Computed values

CoNiSi2 (Pmm2) by DFT-PBE => volume of the unit cell (4 atoms) 45.81 Å³
VLiRbO3 (#63) by PBE+U => volume of the unit cell (Z = 4) 382.1 Å³, volume per atom 15.92 Å³
K2GeTe4 (P21/c) by r2SCAN+rVV10 => volume of the unit cell 1027 Å³, number of atoms in the cell 28
SnSi3O8 (Pmm2) by rigid-ion Morse (force field) => volume of the unit cell 221.8 Å³, number of formula units Z 2
PdCo4Fe2 (#160) by MACE-MPA-0 (machine-learned potential) => volume of the unit cell (hexagonal axes, Z = 3) 254.8 Å³, volume per atom 12.14 Å³
GaScO3 (#155) by DFT-PBE => volume of the unit cell (hexagonal axes) 331.8 Å³, number of atoms in the cell 30, volume per atom 11.06 Å³
rock-salt ScN (Fm-3m) by DFT-PBEsol => volume of the unit cell 89.46 Å³, number of formula units Z 4
InCd2KSe4 (#121) by sX-LDA => volume of the unit cell 480.6 Å³, number of formula units Z 2
Li2PCl5 (#87) by SevenNet-l3i5 (machine-learned potential) => volume of the unit cell 349.3 Å³, number of atoms in the cell 16
AgNi6Ir (#123) by DFT-PBEsol => volume of the unit cell (Z = 1) 93.04 Å³
Mg4Bi3 (I-43d) by r2SCAN+rVV10 => volume of the unit cell (Z = 4) 717.1 Å³, volume per atom 25.61 Å³
AlAu (#198) by HISS => volume of the unit cell (Z = 4) 131.3 Å³
Si2CGe (#160) by DFT-PBEsol => volume of the unit cell (hexagonal axes, 12 atoms) 191.8 Å³, volume per atom 15.98 Å³
Ni2KAs4 (#139) by DFT-PBE => volume of the unit cell (Z = 2) 300.6 Å³
Ti3KSb4Te (#191) by r2SCAN+rVV10 => volume of the unit cell 248.0 Å³, number of formula units Z 1, volume per atom 27.56 Å³
IrRu7 (Fm-3m) by SevenNet-0 (machine-learned potential) => volume of the unit cell 448.5 Å³, number of formula units Z 4, volume per atom 14.02 Å³
ZnHgCd2Se4 (#8) by PET-OMat-S (machine-learned potential) => volume of the unit cell (16 atoms) 455.0 Å³, volume per atom 28.44 Å³
LaAuAl3 (I4mm) by DFT (r2SCAN) => volume of the unit cell 208.5 Å³, number of formula units Z 2
Ti2BaF10 (#15) by DFT (r2SCAN) => volume of the unit cell (Z = 4) 711.9 Å³
TiW2S2Se4 (#156) by GFN1-xTB (tight binding) (remark: doubtful: it relaxed to a cell whose proportions differ from the given one's by over 8%) => volume of the unit cell (9 atoms) 165.7 Å³, volume per atom 18.41 Å³
Sr2N (R-3m) by DFT-PBE => volume of the unit cell (hexagonal axes, Z = 3) 274.4 Å³
perovskite-type Rh3YB by DFT-PBEsol => volume of the unit cell (Z = 1) 71.44 Å³
Mo2MgSi2 (#127) by DFT (r2SCAN) => volume of the unit cell (10 atoms) 145.0 Å³
LiFeHfO4 (I-4m2) by DFT-PBE => volume of the unit cell (14 atoms) 161.9 Å³